First-principles data

Calculations on YCuAs2 in P4/nmm with PBEsol yield a conventional cell volume (8 atoms) of 145.0 Å³.
With r2SCAN, we obtain for TlLaI in R-3m a conventional cell volume (hexagonal axes) of 695.9 Å³, a number of formula units Z of 6 and a volume per atom of 38.66 Å³.
Calculations on BaNi2SbAs in I4mm with PET-OMat-S (machine-learned potential) yield a conventional cell volume (Z = 2) of 219.7 Å³.
With MACE-MPA-0 (machine-learned potential), we obtain for LaCo2Zn2 in I4/mmm a conventional cell volume of 174.0 Å³, a number of formula units Z of 2 and a volume per atom of 17.40 Å³.
Calculations on MoPNSe3 in C2/m with r2SCAN+rVV10 yield a conventional cell volume (Z = 24) of 2910 Å³.
With HSE06, we obtain for Ca6SiN2Se in P4/mmm a conventional cell volume of 217.3 Å³ and a number of formula units Z of 1.
With r2SCAN, we obtain for CaFeO3 in Pnma a conventional cell volume of 210.6 Å³, a number of atoms in the cell of 20 and a volume per atom of 10.53 Å³.
With r2SCAN, we obtain for RaMn2As2 in I4/mmm a conventional cell volume (Z = 2) of 243.6 Å³.
Calculations on Fe3Ir in Pm-3n with PBEsol yield a conventional cell volume of 97.28 Å³ and a number of formula units Z of 2.
Calculations on Zn2CuGaS4 in I-42m with HSE12s yield a conventional cell volume of 312.1 Å³, a number of atoms in the cell of 16 and a volume per atom of 19.51 Å³.
Calculations on C4H26B14N4O26 in P-1 with r2SCAN+rVV10 yield a conventional cell volume (Z = 1) of 640.8 Å³.
Calculations on HfOs2 in P63/mmc with MACE-MPA-0 (machine-learned potential) yield a conventional cell volume (12 atoms) of 201.4 Å³.
With PBE, we obtain for trigonal tellurium a conventional cell volume (3 atoms) of 104.0 Å³.
Calculations on In3Sn in I4/mmm with PBE yield a conventional cell volume of 221.6 Å³ and a number of atoms in the cell of 8.
With LDA, we obtain for AgRhS2 in R-3m a conventional cell volume (hexagonal axes, 12 atoms) of 221.7 Å³.
Calculations on Th2N2Po in I4/mmm with r2SCAN yield a conventional cell volume (Z = 2) of 228.8 Å³.
With r2SCAN+rVV10, we obtain for CaCu2S2 in P-3m1 a conventional cell volume (Z = 1) of 84.35 Å³.
Calculations on PtNi6Cu in P4/mmm with PBEsol yield a conventional cell volume (8 atoms) of 89.00 Å³.
With MACE-MPA-0 (machine-learned potential), we obtain for InPbS2 in P4/mmm a conventional cell volume (Z = 1) of 100.6 Å³.
With MACE-MPA-0 (machine-learned potential), we obtain for MgAu2O4 in I41/a a conventional cell volume (Z = 4) of 349.0 Å³.
Calculations on Cs7Pb7O9(BO3) in R3 with r2SCAN yield a conventional cell volume (hexagonal axes, Z = 3) of 2166 Å³ and a volume per atom of 26.74 Å³.
With r2SCAN, we obtain for Ru5Rh3 in Pmm2 a conventional cell volume of 108.6 Å³ and a number of formula units Z of 1.
Calculations on TiNiSi in P4/nmm with MACE-MPA-0 (machine-learned potential) yield a conventional cell volume of 80.56 Å³ and a number of formula units Z of 2.
Calculations on TiCuIn in F-43m with PBE yield a conventional cell volume (Z = 4) of 222.0 Å³.
Calculations on CsNa2Bi in Fm-3m with SevenNet-l3i5 (machine-learned potential) yield a conventional cell volume (16 atoms) of 560.3 Å³.
Calculations on LuTaO4 in P4/nbm with r2SCAN yield a conventional cell volume of 130.2 Å³ and a number of atoms in the cell of 12.
Calculations on half-Heusler ZrIrSb with LDA yield a conventional cell volume of 242.5 Å³ and a number of atoms in the cell of 12.
With MACE-MPA-0 (machine-learned potential), we obtain for AgInSn in I4mm a conventional cell volume of 144.3 Å³ and a number of atoms in the cell of 6.
With PBEsol, we obtain for CsVAsPS7 in P1 a conventional cell volume of 279.1 Å³, a number of formula units Z of 1 and a volume per atom of 25.37 Å³.
With r2SCAN, we obtain for manganese tetraboride in Pnnm a conventional cell volume (Z = 2) of 72.10 Å³.
With r2SCAN, we obtain for Ga(NH2)F2 in Cc a conventional cell volume (24 atoms) of 214.1 Å³.
With PBEsol, we obtain for Cu2STe in P-4m2 a conventional cell volume of 80.43 Å³ and a number of formula units Z of 1.